Computed values

crystal	symmetry	method	calculated least direct gap [eV]	calculated band gap with spin-orbit coupling [eV]
Ga$_{2}$GeBr$_{8}$	C2/m	HSE06	3.89	3.57